Calculations on CuMn2O6 (space group P-31m) with r²SCAN+U+rVV10 yield an energy above the convex hull of 179 meV per atom and a mass per unit volume of 4.81 g cm⁻³. Calculations on SrCu2F11 (space group I4/mcm) with r²SCAN shifted to the HSE06 gap yield a calculated onset energy in excess of the band gap Eg of 0.09 eV, a direct-transition absorption onset at α = 10 × 10⁴ cm⁻¹ of 2.70 eV, a linear absorption coefficient (direct transitions, 589 nm) of 0.00 per μm and an ideal solar cell efficiency for a 0.5 μm thick absorber with direct absorption only of 11.7 %.